First-principles data

crystal & space group & method & remark & result \\
\hline
UCuPO & P4/nmm & r²SCAN & - & unit cell volume 118.7 Å³; number of atoms in the cell 8 \\
AlBa$_2$O$_6$Ta & Fm-3m & SCAN+rVV10 & - & conventional cell volume (40 atoms) 501.7 Å³ \\
AlIrTi & P6$_3$/mmc & GGA-PBE & - & unit cell volume 90.06 Å³; number of atoms in the cell 6; volume per atom 15.01 Å³ \\
wurtzite GaAs & P63mc & PET-OMat-S (machine-learned potential) & - & cell volume (Z = 2) 95.25 Å³; volume per atom 23.81 Å³ \\
Al$_2$CaGa$_2$LiZn$_4$ & C222 & r2SCAN+D3(BJ) & - & volume of the conventional unit cell 355.8 Å³; number of atoms in the cell 20; volume per atom 17.79 Å³ \\
LiHf2PTe2 & P-3m1 & r²SCAN & - & cell volume (6 atoms) 133.1 Å³ \\
As$_6$Ga$_2$In$_5$N & R3m & GFN1-xTB (tight binding) & - & unit cell volume (hexagonal axes, 42 atoms) 1016 Å³ \\
Co$_2$GeSi & P2$_1$ & SevenNet-0 (machine-learned potential) & - & unit cell volume 93.25 Å³; number of atoms in the cell 8; volume per atom 11.66 Å³ \\
TlInRuH6 & P312 & GGA-PBEsol & - & volume of the unit cell 110.6 Å³; number of atoms in the cell 9 \\
Ba$_3$Pd$_2$ & P6$_3$/mmc & GGA-PBEsol & - & unit cell volume 339.3 Å³; number of formula units Z 2; volume per atom 33.93 Å³ \\
Nb4AsP3 & Cm & SOGGA & - & conventional cell volume 252.1 Å³; number of formula units Z 2 \\
CoFeMn & I4mm & vdW-DF-cx & doubtful & conventional cell volume (6 atoms) 61.73 Å³; volume per atom 10.29 Å³ \\
Au$_3$Co$_4$CuNi$_2$Pt$_6$ & P1 & GGA-PBEsol & - & cell volume 218.2 Å³; number of formula units Z 1 \\
CsAuS2 & P2/c & r²SCAN & - & volume of the conventional unit cell 267.8 Å³; number of atoms in the cell 8 \\
PrAs & Fm-3m & GGA-PBE & - & cell volume V (8 atoms) 225.8 Å³ \\
AgBa$_2$Pb$_2$Zn & C2/m & GGA-PBEsol & - & unit cell volume (Z = 4) 772.3 Å³ \\
BiO$_6$OsTi & P1 & HSE & - & cell volume V (Z = 1) 134.5 Å³; volume per atom 14.94 Å³ \\
Ba3CaCl8 & Pm-3m & PET-MAD-S 1.6+D3(BJ) (machine-learned potential) & - & unit cell volume 364.5 Å³; number of formula units Z 1 \\
Al$_3$GaPt$_2$ & P-4m2 & r2SCAN+rVV10 & - & unit cell volume 102.4 Å³; number of atoms in the cell 6; volume per atom 17.06 Å³ \\
NbO$_6$Sr$_2$Ti & I4/m & BLYP & - & conventional cell volume 263.3 Å³; number of atoms in the cell 20 \\
Mg$_2$Mo$_3$O$_8$ & P6$_3$mc & r²SCAN & - & unit cell volume (26 atoms) 284.4 Å³ \\
Ag$_2$Br$_7$K$_3$ & I4/mmm & r2SCAN+rVV10 & - & cell volume 746.9 Å³; number of formula units Z 2 \\
InN$_2$Y & P3m1 & r²SCAN & - & unit cell volume (4 atoms) 61.36 Å³; volume per atom 15.34 Å³ \\
O$_8$TiV$_3$ & Cm & r²SCAN & - & cell volume V (24 atoms) 273.8 Å³ \\
BaCe$_3$K$_2$O$_8$ & R3m & r²SCAN & - & cell volume V (hexagonal axes, Z = 3) 817.3 Å³ \\
C$_2$Ca & I4/mmm & PET-OMat (a learned potential that was trained on PBE), at its own relaxed structure and not DFT's & - & unit cell volume 96.54 Å³; number of atoms in the cell 6; volume per atom 16.09 Å³ \\
N$_2$TiW & P-6m2 & MACE-MPA-0 (machine-learned potential) & - & unit-cell volume (Z = 1) 39.12 Å³ \\
Au$_4$MoW & Amm2 & GGA-PBEsol & - & cell volume 195.4 Å³; number of atoms in the cell 12 \\
Al$_2$InP$_3$ & Cc & r2SCAN+rVV10 & - & volume of the conventional unit cell 525.4 Å³; number of formula units Z 4 \\
AsPV & C2/m & r2SCAN0 & - & cell volume V 172.7 Å³; number of formula units Z 4 \\
Ca$_2$SeTe & P-6m2 & r²SCAN & - & conventional cell volume 144.8 Å³; number of formula units Z 1 \\
Al$_5$CuNi$_4$ & P4/mmm & GGA-PBEsol & - & volume of the unit cell 119.4 Å³; number of formula units Z 1 \\